{"formula": "Rh2Pt6Cu", "sg": "C2/m", "xc": "r2SCAN+SOC", "magnetocrystalline anisotropy energy per unit volume [MJ/m³]": 2.64, "magnetocrystalline energy [meV per magnetic atom]": 1.1, "μ₀H_K [T]": 24, "κ (magnetic hardness)": 6.50, "upper limit of the energy product [kJ/m³]": 16, "μ₀M_spin [T]": 0.28}
{"formula": "Sr2CoSbN", "sg": "P4/mmm", "xc": "r2SCAN+SOC", "magnetocrystalline anisotropy energy per unit volume [MJ/m³]": -0.52, "magnetocrystalline energy [meV per magnetic atom]": -0.37}
{"formula": "NbMnCoIr", "sg": "Pmmm", "xc": "r2SCAN+SOC", "magnetocrystalline anisotropy energy per unit volume [MJ/m³]": 3.07, "magnetocrystalline energy [meV per magnetic atom]": 0.56, "μ₀H_K [T]": 6.7, "κ (magnetic hardness)": 1.71, "upper limit of the energy product [kJ/m³]": 263, "μ₀M_spin [T]": 1.15}
{"formula": "Fe3Pt5", "sg": "C2/c", "xc": "r2SCAN+SOC", "magnetocrystalline anisotropy energy per unit volume [MJ/m³]": 1.24, "μ₀H_K [T]": 2.6, "κ (magnetic hardness)": 1.05, "upper limit of the energy product [kJ/m³]": 280, "μ₀M_spin [T]": 1.19}
{"formula": "Mn2PtSe6", "sg": "C2/m", "xc": "r2SCAN+SOC", "magnetocrystalline anisotropy energy per unit volume [MJ/m³]": 0.25, "magnetocrystalline energy [meV per magnetic atom]": 0.16}
{"formula": "RaMn2O(PO4)2", "sg": "C2", "xc": "r2SCAN+SOC", "magnetocrystalline anisotropy energy per unit volume [MJ/m³]": 0.36, "magnetocrystalline energy [meV per magnetic atom]": 0.22, "κ (magnetic hardness)": 1.38, "upper limit of the energy product [kJ/m³]": 47, "μ₀M_spin [T]": 0.49}
{"formula": "CoRh2", "sg": "Cm", "xc": "r2SCAN+SOC", "magnetocrystalline anisotropy energy per unit volume [MJ/m³]": 0.32, "magnetocrystalline energy [meV per magnetic atom]": 0.077, "μ₀H_K [T]": 0.81, "κ (magnetic hardness)": 0.64, "upper limit of the energy product [kJ/m³]": 193, "μ₀M_spin [T]": 0.98}
{"formula": "Ta2CoP", "sg": "P21/m", "xc": "r2SCAN+SOC", "magnetocrystalline anisotropy energy per unit volume [MJ/m³]": 0.30, "magnetocrystalline energy [meV per magnetic atom]": 0.11, "μ₀M_spin [T]": 0.09}
{"formula": "Ta2MoFe", "sg": "P4/mmm", "xc": "r2SCAN+SOC", "magnetocrystalline anisotropy energy per unit volume [MJ/m³]": 4.36, "magnetocrystalline energy [meV per magnetic atom]": 1.7}
{"formula": "Zr3Fe8Ir", "sg": "R3m", "xc": "r2SCAN+SOC", "magnetocrystalline anisotropy energy per unit volume [MJ/m³]": 3.37, "magnetocrystalline energy [meV per magnetic atom]": 0.45, "μ₀H_K [T]": 7.0, "κ (magnetic hardness)": 1.70, "upper limit of the energy product [kJ/m³]": 292, "μ₀M_spin [T]": 1.21}
{"formula": "Mn2ZrSe4", "sg": "P4_122", "xc": "r2SCAN+SOC", "magnetocrystalline anisotropy energy per unit volume [MJ/m³]": 0.027, "magnetocrystalline energy [meV per magnetic atom]": 0.014}
{"formula": "La2MnAuN", "sg": "P4/mmm", "xc": "r2SCAN+SOC", "magnetocrystalline anisotropy energy per unit volume [MJ/m³]": 0.035, "magnetocrystalline energy [meV per magnetic atom]": 0.023}